Ag2CdSnS2Se2 in P1, No. 1 was studied in GGA-PBEsol, where its ΔE relative to the Fmm2 configuration equals 76.33 meV per atom.